Simulation summary

When holes in Ba2ZnTeO6 in R-3m is calculated with HSE06+SOC, the thermopower at 300 K for a doping level of 1e+18 cm⁻³ is 728 μV K⁻¹, the thermopower at 300 K for a doping level of 1e+19 cm⁻³ is 529 μV K⁻¹, the thermopower at 300 K for a doping level of 1e+20 cm⁻³ is 332 μV K⁻¹ and the thermopower at 300 K for a doping level of 1e+21 cm⁻³ is 139 μV K⁻¹. When conduction electrons in tetragonal ordered CdSe0.5S0.5 in P-4m2 is calculated with r²SCAN+SOC, the thermopower at 300 K for a doping level of 1e+18 cm⁻³ is -233 μV K⁻¹, the thermopower at 300 K for a doping level of 1e+19 cm⁻³ is -82 μV K⁻¹ and the thermopower at 300 K for a doping level of 1e+20 cm⁻³ is -23 μV K⁻¹. We ran r²SCAN+SOC on electrons in Pb3Ti2O7 in I4/mmm and found that its thermopower at 300 K for a doping level of 1e+18 cm⁻³ is -569 μV K⁻¹, its thermopower at 300 K for a doping level of 1e+19 cm⁻³ is -371 μV K⁻¹, its thermopower at 300 K for a doping level of 1e+20 cm⁻³ is -174 μV K⁻¹ and its thermopower at 300 K for a doping level of 1e+21 cm⁻³ is -30 μV K⁻¹. We ran HSE06+SOC on conduction electrons in orthorhombic Ba2BiSbS5 in Cmc21 and found that its thermopower at 300 K for a doping level of 1e+18 cm⁻³ is -328 μV K⁻¹, its thermopower at 300 K for a doping level of 1e+19 cm⁻³ is -224 μV K⁻¹, its thermopower at 300 K for a doping level of 1e+20 cm⁻³ is -78 μV K⁻¹ and its thermopower at 300 K for a doping level of 1e+21 cm⁻³ is -35 μV K⁻¹. When conduction electrons in kalicinite (KHCO3) is calculated with HSE06+SOC, the thermopower at 300 K for a doping level of 1e+18 cm⁻³ is -474 μV K⁻¹, the thermopower at 300 K for a doping level of 1e+19 cm⁻³ is -280 μV K⁻¹ and the thermopower at 300 K for a doping level of 1e+20 cm⁻³ is -114 μV K⁻¹. When positive charge carriers (holes) in tetragonal MgZnSi2As4 in I-4 is calculated with HSE06+SOC, the thermopower at 300 K for a doping level of 1e+18 cm⁻³ is 392 μV K⁻¹, the thermopower at 300 K for a doping level of 1e+19 cm⁻³ is 220 μV K⁻¹, the thermopower at 300 K for a doping level of 1e+20 cm⁻³ is 116 μV K⁻¹ and the thermopower at 300 K for a doping level of 1e+21 cm⁻³ is 47 μV K⁻¹. We ran r²SCAN+SOC on electrons in CaHfO3 in R-3c and found that its thermopower at 300 K for a doping level of 1e+18 cm⁻³ is -446 μV K⁻¹, its thermopower at 300 K for a doping level of 1e+19 cm⁻³ is -253 μV K⁻¹, its thermopower at 300 K for a doping level of 1e+20 cm⁻³ is -99 μV K⁻¹ and its thermopower at 300 K for a doping level of 1e+21 cm⁻³ is -48 μV K⁻¹. When conduction electrons in chalcopyrite CuGaSe2 is calculated with r²SCAN+SOC (remark: The undoped crystal's own electrons and holes change the coefficient by 10 μV/K or more up to 10¹⁸ per cm³ at 900 K, and the second set's often at heavier doping and lower temperature too. Those values hang on the gap, and on giving electrons and holes the same relaxation time. r2SCAN usually makes a gap too narrow. HSE06 gives these bands a gap of 1.30 eV), the thermopower at 300 K for a doping level of 1e+18 cm⁻³ is -184 μV K⁻¹ and the thermopower at 300 K for a doping level of 1e+19 cm⁻³ is -61 μV K⁻¹.